With PBEsol, we obtain for AlSc2Y2N5 (Immm, orthorhombic) a volume of the conventional unit cell (Z = 2) of 241.3 Å³. Calculations on Zr6C2B (P-31m) with optB88-vdW yield a volume of the conventional unit cell (Z = 1) of 159.6 Å³.